Computed values

crystal & symmetry & method & result \\
\hline
ordered MgSe$_{0.4}$Te$_{0.6}$ & I$\bar{4}$m2 & SevenNet-0 (machine-learned potential) & conventional cell volume (20 atoms) 625.3 Å³ \\
NbMoB$_{2}$ (niobium molybdenum boride) & Amm2 & SevenNet-0 (machine-learned potential) & volume of the conventional unit cell (8 atoms) 88.30 Å³; volume per atom 11.04 Å³ \\
Cs$_{3}$H$_{2}$F & Immm & r2SCAN+D3(BJ) & volume of the conventional unit cell 354.1 Å³; number of atoms in the cell 12 \\
ThCr2Si2-type BaPd$_{2}$As$_{2}$ & - & revPBE+D3 & unit cell volume 202.7 Å³; number of formula units Z 2 \\
Cs2Al[B(OH)4](OH)4 & P-4 & r2SCAN & conventional cell volume (Z = 1) 238.2 Å³; volume per atom 11.91 Å³ \\
intermetallic MoMnCo$_{2}$ & Cmcm & r2SCAN & unit-cell volume 203.7 Å³; number of atoms in the cell 16; volume per atom 12.73 Å³ \\
MoCu6Zn & P4/mmm & MACE-MPA-0 (machine-learned potential) & cell volume (Z = 1) 102.9 Å³ \\
Na & I4/mmm & PET-OMat-S (machine-learned potential) & unit cell volume 73.87 Å³; number of atoms in the cell 2 \\
ordered WS$_{0.5}$Se$_{1.5}$ & P2$_{1}$/m & rev-vdW-DF2 & unit cell volume 240.1 Å³; number of atoms in the cell 12; volume per atom 20.00 Å³ \\
CsRb$_{2}$As (cesium rubidium arsenide) & Fm$\bar{3}$m & r2SCAN & unit cell volume 628.0 Å³; number of formula units Z 4 \\
CsTlFBr & P4mm & PET-MAD-S 1.6 (machine-learned potential) & unit cell volume (4 atoms) 144.7 Å³ \\
Cu$_{3}$SbTe$_{4}$ & I$\bar{4}$2m & PBEsol & cell volume (Z = 2) 434.6 Å³ \\
B1 AgCl & - & SCAN & volume of the conventional unit cell 167.4 Å³; number of atoms in the cell 8 \\
Ba$_{2}$YV$_{2}$F$_{11}$ (barium yttrium vanadium fluoride) & P3$_{2}$ & r2SCAN+U & volume of the unit cell (Z = 3) 712.8 Å³ \\
Ta$_{4}$Nb$_{2}$N$_{3}$ (tantalum niobium nitride) & C2/m & PBEsol & cell volume (Z = 2) 236.1 Å³ \\
KCuPuSeS$_{2}$ & P2$_{1}$/m & r2SCAN+rVV10 & unit cell volume 300.8 Å³; number of atoms in the cell 12 \\
PbHfO3 & P4mm & PBEsol & unit cell volume 70.02 Å³; number of atoms in the cell 5 \\
Ga$_{4}$AlP$_{4}$N & Cm & PBE & unit-cell volume 375.2 Å³; number of formula units Z 2; volume per atom 18.76 Å³ \\
ordered InTe$_{0.5}$Se$_{0.5}$ & P3m1 & HSE06+D3 & cell volume 266.2 Å³; number of atoms in the cell 8 \\
CaNiGe (calcium nickel germanide) & P4/nmm & PBEsol & unit cell volume 112.0 Å³; number of atoms in the cell 6 \\
In$_{4}$GeO$_{8}$ & C2/m & MACE-MPA-0 (machine-learned potential) & unit-cell volume 367.7 Å³; number of formula units Z 2 \\
intermetallic Co$_{8}$IrPt$_{23}$ & P4/mmm & r2SCAN & unit cell volume (Z = 1) 457.6 Å³ \\
CaAlSiN3 & Cc & r2SCAN0 & unit cell volume 276.7 Å³; number of atoms in the cell 24; volume per atom 11.53 Å³ \\
intermetallic PuPd$_{7}$ & Fm$\bar{3}$m & r2SCAN & cell volume 516.5 Å³; number of formula units Z 4 \\